* Ti5Ta (P-62m): hybrid DFT (HSE06) volume of the conventional unit cell 104.5 Å³, number of atoms in the cell 6
* Fe2CrCSn (P4/mmm): DFT-PBEsol volume of the conventional unit cell 56.73 Å³, number of atoms in the cell 5, volume per atom 11.35 Å³
* SnGeSi2O8 (P2/m): rigid-ion Morse (force field) volume of the conventional unit cell 113.4 Å³, number of formula units Z 1
* MoTe3O9 (P31c): r²SCAN+rVV10 volume of the conventional unit cell 718.6 Å³, number of atoms in the cell 52, volume per atom 13.82 Å³
* Sc3Pd7Si4 (C2/m): DFT (r2SCAN) volume of the conventional unit cell (Z = 2) 442.7 Å³
* In2SiS (P-4m2): DFT (LDA) volume of the conventional unit cell 105.7 Å³, number of formula units Z 1
* TaNb3As2Sb2 (Pmm2): DFT-PBE volume of the conventional unit cell 159.2 Å³, number of atoms in the cell 8
* Pt4Cu2Se3S3 (P3m1): MACE-MPA-0 (machine-learned potential) volume of the conventional unit cell 220.6 Å³, number of formula units Z 1, volume per atom 18.38 Å³
* sodium tetrachloroferrate (P212121): r²SCAN+U volume of the conventional unit cell 631.4 Å³, number of atoms in the cell 24, volume per atom 26.31 Å³
* NbAu (P4/mmm): r²SCAN+SOC volume of the conventional unit cell (2 atoms) 34.62 Å³
* InAlO3 (R3c): PET-OMAD-S (machine-learned potential) volume of the conventional unit cell (hexagonal axes, Z = 6) 306.5 Å³
* Mg2PdBi (P4/mmm): DFT (r2SCAN) volume of the conventional unit cell (Z = 1) 83.88 Å³, volume per atom 20.97 Å³